hexagonal Lu3Ru3GeAs2 (P-62m) / GGA-PBEsol / resistivity at 300 K: 14.3 μΩ cm